Simulation summary

intermetallic BaRh₃Zn₂ [P6/mmm] was studied in r2SCAN, where its mean net atomic charge of Ba from Bader analysis equals 1.24 e, its mean net atomic charge of Rh from Bader analysis equals -0.58 e and its mean net atomic charge of Zn from Bader analysis equals 0.24 e.
Cu2ZrTe3 [C2/m] was studied in r2SCAN+rVV10, where its mean net atomic charge of Cu from Bader analysis equals 0.11 e, its mean net atomic charge of Zr from Bader analysis equals 1.71 e and its mean net atomic charge of Te from Bader analysis equals -0.64 e.
Within r2SCAN, Ba₆Ru₃O₁₂Cl₂ [P3̄m1] is found to have a mean net atomic charge of Ba from Bader analysis of 1.62 e, a mean net atomic charge of Ru from Bader analysis of 1.92 e, a mean net atomic charge of O from Bader analysis of -1.15 e and a mean net atomic charge of Cl from Bader analysis of -0.85 e.